triclinic Al2TaNbN4O2 (P1, no. 1) by PET-OMat-S (machine-learned potential) -> unit cell volume 165.4 Å³, number of formula units Z 1
Ni3Al2Bi (P-6m2) by r2SCAN -> unit cell volume 93.56 Å³, number of atoms in the cell 6, volume per atom 15.59 Å³
Y3NiAl4 (Im-3m) by BEEF-vdW -> unit cell volume 340.4 Å³, number of atoms in the cell 16
rhombohedral Zn2HfGeO6 (R3, no. 146) by PBE -> unit cell volume (hexagonal axes, Z = 3) 328.8 Å³
lonsdaleite-type tin by PBE -> unit cell volume (4 atoms) 145.7 Å³
CuGaSn2O6 (R3) by r2SCAN -> unit cell volume (hexagonal axes) 338.9 Å³, number of atoms in the cell 30, volume per atom 11.30 Å³
orthorhombic RbCu5S3 (Pmma, no. 51) by r2SCAN -> unit cell volume 324.4 Å³, number of formula units Z 2
monoclinic BaTi2Te4 (C2/m, no. 12) by r2SCAN -> unit cell volume (14 atoms) 454.0 Å³, volume per atom 32.43 Å³
orthorhombic Ag5Ge (Amm2, no. 38) by r2SCAN -> unit cell volume 207.6 Å³, number of atoms in the cell 12
CaF2-type nickel disilicide by PET-OMat-S (machine-learned potential) -> unit cell volume 160.1 Å³, number of formula units Z 4
orthorhombic Ba2Pt3 (Cmce, no. 64) by r2SCAN -> unit cell volume 504.8 Å³, number of formula units Z 4
trigonal WMo2N3 (P3m1, no. 156) by r2SCAN -> unit cell volume 241.7 Å³, number of formula units Z 4
CdI2-type magnesium iodide (P-3m1, no. 164) by rev-vdW-DF2 -> unit cell volume 102.4 Å³, number of atoms in the cell 3
calcium metaborate-IV by r2SCAN -> unit cell volume 728.3 Å³, number of atoms in the cell 84, volume per atom 8.670 Å³
trigonal Ru7Rh2Pt5 (P3m1, no. 156) by r2SCAN -> unit cell volume (Z = 1) 199.5 Å³
hexagonal ScZrFe3Ge (P63mc, no. 186) by r2SCAN -> unit cell volume 179.9 Å³, number of atoms in the cell 12
monoclinic W2MoS3Se3 (Cm, no. 8) by PET-OMat-S+D3(BJ) (machine-learned potential) -> unit cell volume (18 atoms) 337.9 Å³
GdY3Cu2O8 (Amm2) by PBEsol -> unit cell volume 340.9 Å³, number of formula units Z 2
monoclinic La4CoAg2 (C2/m, no. 12) by r2SCAN -> unit cell volume (14 atoms) 404.7 Å³
trigonal MgZn3Te4 (P3m1, no. 156) by vdW-DF-cx -> unit cell volume 245.5 Å³, number of formula units Z 1
tetragonal Pt4GaSi (P4/mmm, no. 123) by r2SCAN -> unit cell volume 95.00 Å³, number of formula units Z 1
SrPd2As4 (I4/mmm) by r2SCAN -> unit cell volume 324.1 Å³, number of formula units Z 2
rhombohedral PdCuBe3Al (R3m, no. 160) by r2SCAN -> unit cell volume (hexagonal axes, Z = 3) 187.7 Å³
orthorhombic platinum silicide (Pnma, no. 62) by PBEsol -> unit cell volume (Z = 4) 119.1 Å³